## CuSrLiCl₆ in P312
PBEsol+DMFT results
electronic heat capacity coefficient γ: 62.757 mJ/(mol K²)

## anti-CdI2-type dititanium oxide (Ti2O) in P3̄m1, -3% axial strain along [11̄00] at fixed cross-section
PBEsol+DMFT results
electronic heat capacity coefficient γ: 3.108 mJ/(mol K²)

## NbZrSe₄ in P2/m, two-dimensional crystal, 2 layers thick
PBEsol+DMFT results
electronic heat capacity coefficient γ: 6.936 mJ/(mol K²)

## ZrTiCN in R3m, uniaxial [11̄00] strain of -1.6%
PBEsol+DMFT results
electronic heat capacity coefficient γ: 3.168 mJ/(mol K²)

## Ti3Al in P63/mmc
PBEsol+DMFT results
electronic heat capacity coefficient γ: 7.760 mJ/(mol K²)

## MoTa₅ in P3̄m1
PBEsol+DMFT results
electronic heat capacity coefficient γ: 15.540 mJ/(mol K²)

## TiNbZn2 in P4/mmm
PBEsol+DMFT results
electronic heat capacity coefficient γ: 8.112 mJ/(mol K²)

## Al₅AgMoNb in Pmm2
PBEsol+DMFT results
electronic heat capacity coefficient γ: 6.720 mJ/(mol K²)

## AlCuIrNb in P4₂/mmc
PBEsol+DMFT results
electronic heat capacity coefficient γ: 6.328 mJ/(mol K²)

## Al₂NiPt in P4/mmm, P4/mmm-type order, 33% pairs of dissimilar atoms
PBEsol+DMFT results
electronic heat capacity coefficient γ: 3.676 mJ/(mol K²)

## Nb4LiAlC2 in P-6m2, on the lattice of Nb4ZnAlC2
PBEsol+DMFT results
electronic heat capacity coefficient γ: 12.256 mJ/(mol K²)

## RhKCl₆ in R3̄
PBEsol+DMFT results
electronic heat capacity coefficient γ: 19.688 mJ/(mol K²)

## Co2B in I4/mcm, +1.6% biaxial strain in the (001) plane
PBEsol+DMFT results
electronic heat capacity coefficient γ: 34.86 mJ/(mol K²)
lab value: unstrained Co2B (I4/mcm): Sommerfeld coefficient = 13.401 mJ/(mol K²)

## Fe2CoAlC in P4/mmm, at 1.5 GPa
PBEsol+DMFT results
electronic heat capacity coefficient γ: 28.690 mJ/(mol K²)

## MoHfN₂ in P6̄
PBEsol+DMFT results
electronic heat capacity coefficient γ: 2.128 mJ/(mol K²)

## AlMn₂Cr in P4/mmm
PBEsol+DMFT results
electronic heat capacity coefficient γ: 13.688 mJ/(mol K²)